Simulation summary

formula; symmetry; system; method; remark; result
Cd3Zn2STe4; Cm; -1.2% biaxial strain in the (010) plane; DFT-HSE06; -; lowest q = 0 optical phonon frequency ν_opt (minus sign if imaginary) 34.37 cm^-1
ZnTi4Ge7; No. 119; -; DFT-r2SCAN; -; "main component V_zz of the EFG tensor at Zn -0.74 ×10²¹ V/m²; electric field gradient asymmetry η at the zinc nucleus 0.00; magnitude of C_Q(Zn) 2.18 MHz; highest Zn NQR frequency 0.653 MHz"
ZnAgCr4Se8; No. 216; -; optPBE-vdW; -; net spin moment 0.79 μB per atom
Ca4SrO5; No. 12; calcium-site lithium, Wyckoff position 4i (0.4, 0, 0.6), at the chemical potential limit that most favours the defect; r²SCAN with HSE06 band edges; -; defect formation energy E^f for a mid-gap Fermi level -0.07 eV
Al5O8; No. 186; -; DFT-r2SCAN; -; "ρλ along the worst axis 118 ×10⁻¹⁶ Ω m²; transport spin polarization -100 %"
Ba3In2As4O16; No. 14; -; DFT-r2SCAN; -; "mean atoms-in-molecules (AIM) charge on Ba 1.68 e; mean atoms-in-molecules (AIM) charge on In 2.07 e; mean atoms-in-molecules (AIM) charge on As 2.80 e; mean atoms-in-molecules (AIM) charge on O -1.28 e"
orthorhombic Sr2Ge; -; -; r²SCAN shifted to the HSE06 gap; -; "n(0) 3.58; high-frequency dielectric constant 12.8; n at 589 nm 4.18; double refraction at long wavelengths 0.077; birefringence value (Δn) at λ = 589 nm 0.739; direct absorption edge (α = 1 μm⁻¹) 0.85 eV"
Mo4WV4; No. 139; -; DFT-r2SCAN; -; average volume per atom 14.5 Å³ per atom
ErCaCsBr6; No. 149; -; r²SCAN+rVV10; -; "mean atoms-in-molecules (AIM) charge on Cs 0.88 e; mean atoms-in-molecules (AIM) charge on Ca 1.56 e; mean atoms-in-molecules (AIM) charge on Er 2.04 e; mean atoms-in-molecules (AIM) charge on Br -0.75 e"
Ti4AuAl3; P4/mmm; -; DFT-PBEsol; -; formation enthalpy -0.42 eV per atom
Pt5PdP; No. 123; -; DFT-r2SCAN; -; "average QTAIM atomic volume of Pd 14.2 Å3; average QTAIM atomic volume of Pt 16.4 Å3; average QTAIM atomic volume of P 10.3 Å3"
SnAu2BaSi; No. 129; -; DFT-r2SCAN; -; "Sn 5p PDOS per atom integrated over occupied states 2.9; occupied Sn 5p band center relative to the Fermi level -3.00 eV; Si 3p PDOS per atom integrated over occupied states 3.3; occupied Si 3p band center relative to the Fermi level -3.15 eV"
InHg2CuSe4 (001) surface; No. 121; -; r²SCAN+rVV10; -; valence band maximum below the vacuum level 5.01 eV
NiBaF4 (100) surface; No. 36; terminated by half a plane of NiBaF4, with NiBaF4 beneath, from the bulk band edges; r²SCAN+U; -; conduction band minimum below the vacuum level 1.11 eV
Al2SbAs; No. 115; hydrogen interstitial, at the allowed chemical potentials that minimize its formation energy; r²SCAN+rVV10 with HSE06 band edges; -; "defect formation energy ΔH_D,q (q = +1, E_F = E_V) 1.32 eV; defect formation energy ΔH_D,q (q = 0, E_F = E_V) 2.04 eV; defect formation energy ΔH_D,q (q = -1, E_F = E_V) 2.44 eV"
CrBa2O5 (100) surface; No. 12; O-terminated, with Cr beneath; DFT-r2SCAN; -; mean of the two principal surface stresses (tension positive) -0.3 N/m
Ir6TaMg5; No. 71; -; DFT-r2SCAN; -; "density of states at the Fermi level with spin-orbit coupling 0.34 per eV per atom; atomisation energy per atom including spin-orbit effects 5.04 eV per atom"
Co13Fe2; No. 2; -; DFT-r2SCAN; -; "main component V_zz of the EFG tensor at Fe 0.71 ×10²¹ V/m²; electric field gradient asymmetry η at the iron nucleus 0.40"
CoIrTa4 (101) surface; No. 124; slab thickness = 9.8 Å; DFT-PBEsol; -; work function 4.50 eV
In3Sr2 (100) surface; No. 43; slab thickness = 8.5 Å; DFT-HSE06; -; work function 2.87 eV
body-centered tetragonal In; -; uniaxially strained by +2% along [001]; DFT-HSE06; -; "electronic density of states near the Fermi level (within about 0.2 eV) 0.365 states/eV per atom; ⟨v_F⟩ 17.80 10⁵ m/s"
Mn2Ag2NiO6; No. 146; -; TM; -; maximum local spin moment 2.711 μB
Pd2MgCaSi2; No. 164; -; DFT-PBEsol; without LO-TO splitting; highest Γ-point phonon frequency 327 cm^-1
Ti3CrGaSe8; No. 160; -; DFT-r2SCAN; -; "m* of holes parallel to the (001) plane 6.9 m_e; c-axis hole effective mass 7.0 m_e"